Calculated properties

Si3BC3P (P3m1, trigonal) was studied in r2SCAN meta-GGA, where its volume of the conventional unit cell equals 86.16 Å³, its number of atoms in the cell equals 8 and its volume per atom equals 10.77 Å³. Within DFT (PBE), Co4NiSi10 (C2/m) is found to have a unit cell volume of 386.7 Å³ and a number of atoms in the cell of 30. Ga2AlP2As (P3m1) was studied in DFT (PBEsol), where its cell volume V (6 atoms) equals 126.2 Å³. Within r2SCAN+rVV10, La3P2Se (P-3m1, trigonal) is found to have a unit cell volume of 166.9 Å³ and a number of atoms in the cell of 6. Within DFT (PBEsol), Nb2W2VC5 (P3m1, trigonal) is found to have a unit cell volume (10 atoms) of 104.5 Å³. Mg4HfAg5 (P4/mmm, tetragonal) was studied in SevenNet-l3i5 (machine-learned potential), where its unit-cell volume (Z = 1) equals 187.0 Å³ and its volume per atom equals 18.70 Å³. MgZnLa2Ge2 (Immm, orthorhombic) was studied in HSE06 hybrid DFT, where its conventional cell volume equals 291.8 Å³, its number of formula units Z equals 2 and its volume per atom equals 24.31 Å³. Within rVV10, C8H9N3O2Se2 (P-1, triclinic) is found to have a cell volume of 515.5 Å³ and a number of atoms in the cell of 48. RuOCl2 (Immm, orthorhombic) was studied in rev-vdW-DF2, where its cell volume equals 146.7 Å³, its number of formula units Z equals 2 and its volume per atom equals 18.34 Å³. ZrPdSi2 (Pmn21, orthorhombic) was studied in DFT (PBEsol), where its volume of the conventional unit cell (8 atoms) equals 123.2 Å³. Within MACE-MPA-0 (machine-learned potential), Na5InGe2 (P21/m) is found to have a cell volume of 453.6 Å³ and a number of formula units Z of 2. Within DFT (PBEsol), Sc4AlInN6 (C2/m, monoclinic) is found to have a unit-cell volume (Z = 2) of 262.5 Å³.